- Ca6Pd2AuN (space group P21/c): DFT (r2SCAN) electric field gradient Vzz at N 0.91 ×10²¹ V/m², (Vxx − Vyy)/Vzz at the N site 0.72, magnitude of e²qQ/h at the N site 0.449 MHz, maximum nitrogen nuclear quadrupole resonance (NQR) frequency 0.417 MHz
- Pb2Bi2Se5 (space group P-3m1): r²SCAN and r²SCAN+rVV10 static dielectric constant κ 77.0
- monoclinic HfO2 (space group P21/c), Si on Hf's site: DFT (r2SCAN) (remark: some electrons of Si_Hf(-2) may be the host's own) (-/2-) double acceptor level above the valence band 4.33 eV
- CoO2 (space group C2/m): r²SCAN+U+rVV10 shifted to the HSE06 gap calculated offset of the absorption onset above the band gap 0.63 eV, energy at which direct absorption first reaches 10 per micrometre 2.89 eV, direct-transition absorption coefficient α(589 nm) 0.00 per μm, η_max of an ideal 0.5 μm thick solar cell (direct transitions only) 5.6 %
- BaGa3Al (space group I4mm): DFT (r2SCAN) elastic constant C11 84.7 GPa, elastic constant C12 31.4 GPa, elastic constant C13 39.4 GPa, elastic constant C33 96.2 GPa, elastic constant C44 44.5 GPa, elastic constant C66 38.6 GPa
- PtPd6Cu (space group P4/mmm), Zn substitutional on Cu (Zn_Cu), on 1 of 4 sublattice sites: hybrid DFT (HSE06) DOS near EF (about ±0.4 eV) 0.999 states/eV per atom
- CuAu-I ordered InGaAs2 (space group P-4m2), Te on As's site next to interstitial H, an ordered alloy: hybrid DFT (HSE06) (remark: the host may rearrange around Te_As–H_i(0)) net spin magnetic moment ms at defect charge 0 0 Bohr magnetons
- Sr4SbAs2 (space group I-42d), 121Sb Mössbauer spectrum: r²SCAN+rVV10 isomer shift at Sb nuclei (InSb standard) 0.99 mm/s, Mössbauer quadrupole coupling of antimony -2.19 mm/s, electric field gradient Vzz at Sb 4.98 ×10²¹ V/m², (Vxx − Vyy)/Vzz at the Sb site 0.00
- Ag2MgSiTe4 (space group I-42m), Li substitutional on Mg (Li_Mg), growth conditions most conducive to defect formation: r²SCAN+rVV10 with HSE06 band edges formation energy at the VBM for charge state 0 0.54 eV, formation energy at the VBM for charge state -1 0.62 eV
- LiTi2(PO4)3 (space group R-3c), holes: HSE06 with spin–orbit coupling max. power factor/τ (T = 300 K) 7.2 ×10¹⁰ W/(m K² s), max. power factor/τ (T = 600 K) 16 ×10¹⁰ W/(m K² s), max. power factor/τ (T = 900 K) 20 ×10¹⁰ W/(m K² s)
- MgHfP2 (space group R-3m): DFT (r2SCAN) λ at the reflectance dip 400 nm, dip reflectance 27 %
- La5Co2B6 (space group R-3m): DFT (r2SCAN) unscreened plasma energy of the conduction electrons 2.28 eV, lowest principal unscreened plasma frequency 1.43 eV, lowest plasmon frequency 9.02 eV, opaque-surface solar absorptance α_sol 45 %, T_vis of a 10 nm film 16 %, width of the hyperbolic region 0.00 eV
- ferroelectric LiNbO3, neutral vacancy on the Li sublattice (V_Li), Li-rich: DFT (r2SCAN) unrelaxed formation energy E_f 5.94 eV, change in total magnetic moment 1 Bohr magnetons
- In3AlSb3As (space group Pmm2): hybrid DFT (HSE06) incompressibility 50 GPa
- K3Mn2Br3Cl4 (space group Immm): r²SCAN+U+rVV10 average Bader volume of K 22.9 Å3, average Bader volume of Mn 11.3 Å3, average Bader volume of Br 35.7 Å3, average Bader volume of Cl 34.5 Å3
- La3Se2SF3 (space group R32): r²SCAN+SOC volume per atom 20.9 Å³ per atom
- Cs5Br4F (space group I4): r²SCAN+rVV10 shifted to the HSE06 gap refractive index in the long-wavelength limit 1.62, high-frequency dielectric constant 2.62, index of refraction at 589 nm 1.64, Δn(λ → ∞) 0.001, birefringence at 589 nm 0.000, Abbe number Vd 40
- MnTe (10-12) (P63/mmc) on a BaTiO3 (100) (Amm2) substrate: r²SCAN+rVV10 work of interfacial separation 0.88 J m⁻², minimum atom–atom distance between film and substrate 2.11 Å, interface dipole barrier 0.56 eV
- MgAs2 (space group I4122), Si substitutional on As (Si_As): r²SCAN with HSE06 band edges PL band width W(300 K) for electron capture by the 0 state 0.30 eV
- R-3 CaSnO3(01-12) on P-3m1 Hf2N2S(0001): r²SCAN+rVV10 with HSE06 band edges valence-band edge of CaSnO3 above that of Hf2N2S -2.71 eV, conduction-band edge of CaSnO3 above that of Hf2N2S 0.340 eV
- (001) ScRhAu2 surface (space group P4/mmm), terminated by a half layer of Au over ScRh: DFT (r2SCAN) outward relaxation of surface Au atoms relative to the slab center -0.22 Å
- YbPtSb (space group F-43m): DFT (r2SCAN) formation energy from the elements -1.14 eV per atom
- LaYCuZn (space group P4mm), on the lattice of LaYAuZn: DFT (r2SCAN) resistivity–mean free path product in the basal plane 12.32 10⁻¹⁶ Ω m², ρλ along the c-axis 19.65 10⁻¹⁶ Ω m²
- KBa2Cr2F11 (space group I4/mmm): r²SCAN+U shifted to the HSE06 gap refractive index in the long-wavelength limit 1.48, high-frequency dielectric constant 2.20, index of refraction at 589 nm 1.49, Δn(λ → ∞) 0.006, birefringence at 589 nm 0.006, Abbe number Vd 78
- CdTe, vacancy-Na pair (V_Cd–Na_Cd): hybrid DFT (HSE06) (remark: shallow levels aren't counted) q_max (most positive stable charge) 0 e, lowest stable charge state q_min -3 e
- InAl4As5 (space group P21): hybrid DFT (HSE06) calculated bandgap 2.25 eV
- VW3Cr2B4 (space group Amm2): DFT (r2SCAN) interband contribution to ε2 at 0.5 eV 92, interband contribution to ε2 at 0.75 eV 75, interband contribution to ε2 at 1 eV 54, interband contribution to ε2 at 1.25 eV 42, interband contribution to ε2 at 1.5 eV 28, interband contribution to ε2 at 2 eV 20
- Sr3Pd2Pt7 (space group R-3m): DFT (r2SCAN) calculated energy gap including spin-orbit interaction 0.00 eV
- LaRu2As2 (space group I4/mmm): DFT (r2SCAN) axial strain εa (%) at a volume strain of 1% 0.11, axial strain εc (%) at a volume strain of 1% 0.79
- SiO2 (100) (P41212) on a CuInS2 (101) (I-42d) substrate: r²SCAN+rVV10 minimum atom–atom distance between film and substrate 2.09 Å
- Ba2CaPd9 (space group R-3m): DFT (r2SCAN) elastic constant C11 140 GPa, elastic constant C12 81.3 GPa, elastic constant C13 72.0 GPa, elastic constant C33 148 GPa, elastic constant C44 31.2 GPa, elastic constant C14 6.3 GPa
- A15 V3Ge, v_V migration, path: the easiest that leads in all three directions: r²SCAN on a learned potential's paths Em (3D) 1.83 eV